DFT results

Ga3AsTeSe2 (space group Cm), at a temperature of 600 K by r²SCAN+rVV10 => median mean free path of heat carriers 23 nm, median speed of heat-carrying phonons 1.8 km s⁻¹, median τ of heat-carrying phonons 12 ps
Li2MgSi (space group P-43m), at a temperature of 300 K by r2SCAN meta-GGA => median mean free path of heat carriers 14 nm, median speed of heat-carrying phonons 4.7 km s⁻¹, median τ of heat-carrying phonons 3.2 ps
NaLiNb2Se4 (space group P-3m1), at a temperature of 300 K by r2SCAN meta-GGA => median mean free path of heat carriers 25 nm, median speed of heat-carrying phonons 2.4 km s⁻¹, median τ of heat-carrying phonons 12 ps
Mg5ZnN4 (space group Pmmn), at 600 K by r2SCAN meta-GGA => median mean free path of heat carriers 14 nm, median speed of heat-carrying phonons 4.0 km s⁻¹, median τ of heat-carrying phonons 3.0 ps
La2O(CN2)2 (space group C2/c), at a temperature of 600 K by r2SCAN meta-GGA => median mean free path of heat carriers 14 nm, median speed of heat-carrying phonons 2.6 km s⁻¹, median τ of heat-carrying phonons 4.8 ps
Nb2Co7 (space group Fmmm), at a temperature of 300 K by r2SCAN meta-GGA => median mean free path of heat carriers 19 nm, median speed of heat-carrying phonons 2.4 km s⁻¹, median τ of heat-carrying phonons 8.5 ps
ScGaTeO6 (space group P-31c), at a temperature of 600 K by r2SCAN meta-GGA => median mean free path of heat carriers 21 nm, median speed of heat-carrying phonons 3.7 km s⁻¹, median τ of heat-carrying phonons 5.3 ps
Ni2MnSnO6 (space group R3), at a temperature of 300 K by r²SCAN+U => median mean free path of heat carriers 120 nm, median speed of heat-carrying phonons 3.7 km s⁻¹, median τ of heat-carrying phonons 24 ps
V2OF5 (space group P1), at a temperature of 300 K by r²SCAN+U => median mean free path of heat carriers 15 nm, median speed of heat-carrying phonons 3.1 km s⁻¹, median τ of heat-carrying phonons 4.4 ps
Mg2Al3TiS8 (space group R-3m), at a temperature of 300 K by r2SCAN meta-GGA => median mean free path of heat carriers 58 nm, median speed of heat-carrying phonons 3.7 km s⁻¹, median τ of heat-carrying phonons 12 ps
AgCrSnSe2S2 (space group Imm2), at 600 K by r2SCAN meta-GGA => median mean free path of heat carriers 26 nm, median speed of heat-carrying phonons 2.0 km s⁻¹, median τ of heat-carrying phonons 11 ps
AuBr (space group P42/ncm), at a temperature of 300 K by r²SCAN+rVV10 => median mean free path of heat carriers 3.6 nm, median speed of heat-carrying phonons 1.0 km s⁻¹, median τ of heat-carrying phonons 3.3 ps
BaTm2Se4 (space group Pnma), at a temperature of 600 K by r²SCAN+rVV10 => median mean free path of heat carriers 15 nm, median speed of heat-carrying phonons 1.9 km s⁻¹, median τ of heat-carrying phonons 7.0 ps
Mg3N2 (space group P63/mmc), at a temperature of 300 K by r2SCAN meta-GGA => median mean free path of heat carriers 19 nm, median speed of heat-carrying phonons 5.0 km s⁻¹, median τ of heat-carrying phonons 3.0 ps
Ca2Mg2As2O (space group I4/mmm), at a temperature of 600 K by r2SCAN meta-GGA => median mean free path of heat carriers 12 nm, median speed of heat-carrying phonons 3.3 km s⁻¹, median τ of heat-carrying phonons 3.5 ps
Nb2NiSe2S4 (space group C2/m), at 300 K by r²SCAN+rVV10 => median mean free path of heat carriers 85 nm, median speed of heat-carrying phonons 2.9 km s⁻¹, median τ of heat-carrying phonons 25 ps
SrMg3Si2 (space group C2/m), at 300 K by r2SCAN meta-GGA => median mean free path of heat carriers 33 nm, median speed of heat-carrying phonons 3.3 km s⁻¹, median τ of heat-carrying phonons 9.5 ps
GdAl3(BO3)4 (space group R32), at 300 K by r2SCAN meta-GGA => median mean free path of heat carriers 23 nm, median speed of heat-carrying phonons 3.4 km s⁻¹, median τ of heat-carrying phonons 6.6 ps
B6As (space group R-3m), at 300 K by r2SCAN meta-GGA => median mean free path of heat carriers 550 nm, median speed of heat-carrying phonons 6.2 km s⁻¹, median τ of heat-carrying phonons 95 ps
Ba2VSe4 (space group P21/m), at a temperature of 600 K by r²SCAN+rVV10 => median mean free path of heat carriers 5.6 nm, median speed of heat-carrying phonons 1.7 km s⁻¹, median τ of heat-carrying phonons 3.0 ps
SiS2 (space group Pna21), at 300 K by r2SCAN meta-GGA => median mean free path of heat carriers 49 nm, median speed of heat-carrying phonons 2.8 km s⁻¹, median τ of heat-carrying phonons 15 ps
Zn2FeRh3O8 (space group R-3m), at a temperature of 300 K by r²SCAN+U => median mean free path of heat carriers 160 nm, median speed of heat-carrying phonons 3.1 km s⁻¹, median τ of heat-carrying phonons 43 ps
Cd2OS (space group Cm), at a temperature of 300 K by r2SCAN meta-GGA => median mean free path of heat carriers 21 nm, median speed of heat-carrying phonons 1.7 km s⁻¹, median τ of heat-carrying phonons 14 ps
HoFeO3 (space group Pnma), at a temperature of 300 K by r²SCAN+U => median mean free path of heat carriers 53 nm, median speed of heat-carrying phonons 2.9 km s⁻¹, median τ of heat-carrying phonons 15 ps